First-principles data

Formula, Space group, Functional, Result
BeSiN₂ (beryllium silicon nitride), No. 187, PBE+D3(BJ), unit cell volume (Z = 1) 37.48 Å³; volume per atom 9.370 Å³
VNbO₅, No. 1, PET-MAD-S 1.6+D3(BJ) (machine-learned potential), conventional cell volume 91.17 Å³; number of atoms in the cell 7; volume per atom 13.02 Å³
ordered Si₀.₆₂₅Ge₀.₃₇₅, No. 1, DFT-PBEsol, unit-cell volume (8 atoms) 151.3 Å³
monoclinic aluminium niobate, -, SevenNet-l3i5 (machine-learned potential), volume of the conventional unit cell 293.6 Å³; number of atoms in the cell 24